Computed values

formula & space group & method & result \\
\hline
C$_{7}$H$_{7}$ClN$_{2}$O & P-1 & r²SCAN+D3(BJ) & unit-cell volume (Z = 2) 352.7 Å³ \\
ScAl$_{2}$GeNO & R-3m & r²SCAN & conventional cell volume (hexagonal axes, Z = 6) 500.7 Å³ \\
MgZnO$_{2}$ & R-3m & rigid-ion Morse (force field) & cell volume V (hexagonal axes) 111.4 Å³; number of formula units Z 3 \\
Au$_{2}$Sn$_{3}$Pb & P4$_{2}$/mcm & PBEsol & unit cell volume 305.5 Å³; number of atoms in the cell 12 \\
ordered Si$_{0.75}$Ge$_{0.25}$ & P-4m2 & PBEsol & unit cell volume (4 atoms) 82.55 Å³; volume per atom 20.64 Å³ \\
CaAu & Pm-3m & PBE & cell volume V 48.32 Å³; number of atoms in the cell 2; volume per atom 24.16 Å³ \\
KNaTl$_{2}$O$_{2}$ & Cm & LDA & unit cell volume 240.6 Å³; number of formula units Z 2 \\
B2 MgLu & Pm-3m & PBEsol & cell volume (Z = 1) 49.46 Å³ \\